Simulation summary

Crystal, Symmetry, Theory, Total spin moment per formula unit [μB]
WInO4, C2/m, r2SCAN, 0.00